Calculated properties

When AuBa2O3 [Cmcm] is calculated with r2SCAN, the shear modulus is 34.9 GPa, the Young's modulus E is 91.0 GPa, the negative ratio of transverse to axial strain is 0.31, the theoretical density is 7.77 g/cm³, the bulk modulus (K) is 72.9 GPa and the universal anisotropy factor AU is 0.64.

When Cu2NiY2 [C2/m] is calculated with r2SCAN, the shear modulus is 21.3 GPa, the Young's modulus E is 57.5 GPa, the negative ratio of transverse to axial strain is 0.35, the theoretical density is 6.35 g/cm³, the bulk modulus (K) is 54.3 GPa and the universal anisotropy factor AU is 1.6.

We ran r²SCAN+rVV10 on BiCe2Rb3Se6 [C2/m] and found that its shear modulus is 21.2 GPa, its Young's modulus E is 53.4 GPa, its negative ratio of transverse to axial strain is 0.26, its theoretical density is 5.19 g/cm³, its bulk modulus (K) is 37.3 GPa and its universal anisotropy factor AU is 0.99.

When SnMg2SiN4 [Pmn21] is calculated with r2SCAN, the shear modulus is 85 GPa and the Young's modulus E is 217 GPa.

We ran r²SCAN+rVV10 on GaNbSb [P4/nmm] and found that its shear modulus is 87 GPa and its Young's modulus E is 213 GPa.

When Ca2Ge7O16 [P-4b2] is calculated with r2SCAN, the shear modulus is 35.4 GPa, the Young's modulus E is 97.0 GPa, the negative ratio of transverse to axial strain is 0.37, the theoretical density is 4.66 g/cm³, the bulk modulus (K) is 124 GPa and the universal anisotropy factor AU is 3.7.

We ran r2SCAN on Zn5Y2Si [Cmcm] and found that its shear modulus is 59.4 GPa, its Young's modulus E is 146 GPa, its negative ratio of transverse to axial strain is 0.23, its theoretical density is 6.13 g/cm³, its bulk modulus (K) is 89.8 GPa and its universal anisotropy factor AU is 0.22.

When MoMnN2 [Pbcm] is calculated with r2SCAN, the shear modulus is 126 GPa and the Young's modulus E is 325 GPa.

When TiCrIn2F8 [P-1] is calculated with r²SCAN+U+rVV10, the shear modulus is 23.5 GPa, the Young's modulus E is 59.4 GPa, the negative ratio of transverse to axial strain is 0.26, the theoretical density is 4.66 g/cm³, the bulk modulus (K) is 41.4 GPa and the universal anisotropy factor AU is 2.3.

When Cs2ZnN12 [Pca21] is calculated with r2SCAN, the shear modulus is 5.6 GPa, the Young's modulus E is 14.6 GPa, the negative ratio of transverse to axial strain is 0.31, the theoretical density is 3.01 g/cm³, the bulk modulus (K) is 11.6 GPa and the universal anisotropy factor AU is 2.0.

We ran r2SCAN on NiAg2Ba2O2Se2 [I4/mmm] and found that its shear modulus is 36.3 GPa, its Young's modulus E is 92.7 GPa, its negative ratio of transverse to axial strain is 0.28, its theoretical density is 6.89 g/cm³, its bulk modulus (K) is 65.3 GPa and its universal anisotropy factor AU is 0.59.

When MnAgP2O7 [P21/c] is calculated with r²SCAN+U, the shear modulus is 34.6 GPa, the Young's modulus E is 90.4 GPa, the negative ratio of transverse to axial strain is 0.31, the theoretical density is 4.26 g/cm³, the bulk modulus (K) is 75.9 GPa and the universal anisotropy factor AU is 1.1.

When Sn2TiCuS5 [Cmc21] is calculated with r²SCAN+rVV10, the shear modulus is 20.8 GPa, the Young's modulus E is 51.8 GPa, the negative ratio of transverse to axial strain is 0.24 and the theoretical density is 4.65 g/cm³.

When CeNiSn [P63/mmc] is calculated with r2SCAN, the shear modulus is 28.8 GPa, the Young's modulus E is 76.3 GPa, the negative ratio of transverse to axial strain is 0.33, the theoretical density is 7.80 g/cm³, the bulk modulus (K) is 65.1 GPa and the universal anisotropy factor AU is 1.2.

When Mo4InGaC2 [P-6m2] is calculated with r2SCAN, the shear modulus is 92.4 GPa, the Young's modulus E is 239 GPa, the negative ratio of transverse to axial strain is 0.29, the theoretical density is 8.83 g/cm³, the bulk modulus (K) is 192 GPa and the universal anisotropy factor AU is 0.27.

We ran r²SCAN+rVV10 on EuCsPSe4 [P21/m] and found that its shear modulus is 6.0 GPa, its Young's modulus E is 16.1 GPa, its negative ratio of transverse to axial strain is 0.35, its theoretical density is 4.89 g/cm³, its bulk modulus (K) is 17.3 GPa and its universal anisotropy factor AU is 13.

When Zn4Mg4Ba [P42/nmc] is calculated with r2SCAN, the shear modulus is 11.1 GPa, the Young's modulus E is 30.5 GPa, the negative ratio of transverse to axial strain is 0.37, the theoretical density is 4.00 g/cm³ and the bulk modulus (K) is 40.5 GPa.

We ran r2SCAN on Zn2BaO3 [Cmc21] and found that its shear modulus is 30 GPa and its Young's modulus E is 83 GPa.

We ran r²SCAN+U on Cs2V3O8 [P4bm] and found that its shear modulus is 21.6 GPa, its Young's modulus E is 55.4 GPa, its negative ratio of transverse to axial strain is 0.29, its theoretical density is 3.75 g/cm³, its bulk modulus (K) is 35.8 GPa and its universal anisotropy factor AU is 1.4.

When Ru3Ir5 [I-4m2] is calculated with r2SCAN, the shear modulus is 245 GPa, the Young's modulus E is 600 GPa, the negative ratio of transverse to axial strain is 0.23, the theoretical density is 18.8 g/cm³, the bulk modulus (K) is 364 GPa and the universal anisotropy factor AU is 0.24.

When C18H20MnN4O8 [P-1] is calculated with r²SCAN+rVV10, the shear modulus is 7.6 GPa, the Young's modulus E is 20.3 GPa, the negative ratio of transverse to axial strain is 0.34, the theoretical density is 1.70 g/cm³, the bulk modulus (K) is 15.6 GPa and the universal anisotropy factor AU is 12.

We ran r2SCAN on NbMn3Pt12 [P4/mmm] and found that its shear modulus is 94.0 GPa, its Young's modulus E is 249 GPa, its negative ratio of transverse to axial strain is 0.32, its theoretical density is 17.8 g/cm³, its bulk modulus (K) is 235 GPa and its universal anisotropy factor AU is 0.39.

We ran r2SCAN on La3Ga [P63/mmc] and found that its shear modulus is 17.9 GPa, its Young's modulus E is 46.6 GPa, its negative ratio of transverse to axial strain is 0.30, its theoretical density is 6.72 g/cm³, its bulk modulus (K) is 39.5 GPa and its universal anisotropy factor AU is 0.45.

When C9H6F3NOS [P21] is calculated with r²SCAN+rVV10, the shear modulus is 5.2 GPa, the Young's modulus E is 13.5 GPa, the negative ratio of transverse to axial strain is 0.30, the theoretical density is 1.70 g/cm³, the bulk modulus (K) is 11.2 GPa and the universal anisotropy factor AU is 2.4.

When AlSc3 [Pm-3m] is calculated with r2SCAN, the shear modulus is 45.3 GPa, the Young's modulus E is 110 GPa, the negative ratio of transverse to axial strain is 0.22, the theoretical density is 3.07 g/cm³, the bulk modulus (K) is 65.1 GPa and the universal anisotropy factor AU is 0.23.

We ran r²SCAN+rVV10 on CuGdS2 [P21/c] and found that its shear modulus is 46 GPa and its Young's modulus E is 118 GPa.

When In2ZnRh2 [P4/mbm] is calculated with r2SCAN, the shear modulus is 48.4 GPa, the Young's modulus E is 130 GPa, the negative ratio of transverse to axial strain is 0.35, the theoretical density is 9.67 g/cm³, the bulk modulus (K) is 141 GPa and the universal anisotropy factor AU is 0.74.

When FeNa3N2 [Ia-3] is calculated with r2SCAN, the shear modulus is 45 GPa and the Young's modulus E is 111 GPa.

When FeCu5O8 [F-43m] is calculated with r²SCAN+U+rVV10, the shear modulus is 61 GPa and the Young's modulus E is 165 GPa.

We ran r²SCAN+U on Co2Fe3TiP6O24 [R3] and found that its shear modulus is 48.7 GPa, its Young's modulus E is 130 GPa, its negative ratio of transverse to axial strain is 0.34, its theoretical density is 3.49 g/cm³, its bulk modulus (K) is 129 GPa and its universal anisotropy factor AU is 0.57.

When RhNi2Hf [P4/mmm] is calculated with r2SCAN, the shear modulus is 103 GPa, the Young's modulus E is 265 GPa, the negative ratio of transverse to axial strain is 0.29, the theoretical density is 12.3 g/cm³, the bulk modulus (K) is 206 GPa and the universal anisotropy factor AU is 0.42.

We ran r²SCAN+rVV10 on InMg2AgS4 [Cm] and found that its shear modulus is 16 GPa and its Young's modulus E is 45 GPa.